DFT results

CaTiN2 [P4/nmm] / HSE / magnetic moment per formula unit 0.00 μB
WVCr2O8 [C2/m, monoclinic] / PBE+U / magnetic moment per formula unit 7.00 μB
Pb2GeSiO6 [P-31c, trigonal] / r2SCAN+rVV10 / magnetic moment per formula unit 0.00 μB
MgCrF6 [R-3] / r2SCAN+rVV10 / magnetic moment per formula unit 2.0 μB
SrRbBr3 [Cmcm, orthorhombic] / r2SCAN+rVV10 / magnetic moment per formula unit 0.00 μB
PdGa2 [Fm-3m] / r²SCAN / magnetic moment per formula unit 0.00 μB
Ru4GdBa2Ge16 [I4/mmm, tetragonal] / PBE+U (remark: another spin order may be lower) / magnetic moment per formula unit 7.08 μB
CuMnSb2 [P-3m1, trigonal] / r²SCAN / magnetic moment per formula unit 0.00 μB
NaOH·2H2O [Pmn21, orthorhombic] / r2SCAN+rVV10 / magnetic moment per formula unit 0.00 μB
magnetite (Fe3O4) [Fd-3m, cubic] / GGA-PBEsol / magnetic moment per formula unit 6.00 μB
PdFe [R-3m, rhombohedral] / r²SCAN / magnetic moment per formula unit 3.37 μB
AlHg2CuS4 [I-4, tetragonal] / HSEsol / magnetic moment per formula unit 0.00 μB
TiMgAc2O6 [C2/m, monoclinic] / r²SCAN / magnetic moment per formula unit 0.00 μB
TiRbCl3 [R-3c, rhombohedral] / r2SCAN+U+rVV10 / magnetic moment per formula unit 0.00 μB
OsTaZr [P4/nmm, tetragonal] / r²SCAN / magnetic moment per formula unit 0.00 μB
Bi2Sn2Al2Nb3Ti9K [C2/m, monoclinic] / r²SCAN (remark: the magnetic order is undecided) / magnetic moment per formula unit 0.00 μB
Lu2O2Se [P-3m1, trigonal] / r2SCAN+rVV10 / magnetic moment per formula unit 0.00 μB
Al6Ga2Co [P-62m, hexagonal] / r²SCAN / magnetic moment per formula unit 0.00 μB
Pd6Sc5Y [P4/mmm, tetragonal] / r²SCAN / magnetic moment per formula unit 0.00 μB
Fe3YPb2O8 [P4/mmm, tetragonal] / HSE (remark: another spin order may be lower) / magnetic moment per formula unit 15.00 μB
NaRb2AsF6 [Fm-3m, cubic] / r²SCAN / magnetic moment per formula unit 0.00 μB
FeMoCr [Cmmm, orthorhombic] / r²SCAN (remark: doubtful; another spin order may be lower) / magnetic moment per formula unit 1.85 μB
W3MnB8 [Pm, monoclinic] / r2SCAN-L (remark: another spin order may be lower) / magnetic moment per formula unit 2.38 μB
CrB-type CaSi / r2SCAN+rVV10 / magnetic moment per formula unit 0.00 μB